We ran r2SCAN+rVV10 on ScGeSbSe4 (R3m) and found that its unit cell volume (hexagonal axes) is 526.7 Å³, its number of atoms in the cell is 21 and its volume per atom is 25.08 Å³.
When SrPt2Zn3 (P6/mmm) is calculated with PET-OMat-S (machine-learned potential), the unit cell volume (6 atoms) is 113.7 Å³ and the volume per atom is 18.94 Å³.
When Al4S4BrClI2 (P1) is calculated with MACE-MPA-0+D3(BJ) (machine-learned potential), the unit cell volume is 344.7 Å³ and the number of formula units Z is 1.
We ran MACE-MPA-0 (machine-learned potential) on SnZn4Se5 (Imm2) and found that its unit cell volume is 524.3 Å³ and its number of formula units Z is 2.
When PbTeSe3 (Pnma) is calculated with r2SCAN+rVV10, the unit cell volume (20 atoms) is 554.2 Å³.
When AuGaTe2 (I-42d) is calculated with r2SCAN+rVV10, the unit cell volume (16 atoms) is 473.3 Å³.
When ordered Sr3In0.5Al0.5 (I4/mmm) is calculated with PET-OMat-S (machine-learned potential), the unit cell volume is 698.8 Å³ and the number of atoms in the cell is 16.
When FeCoNi (I4mm) is calculated with PBE, the unit cell volume is 67.18 Å³ and the number of formula units Z is 2.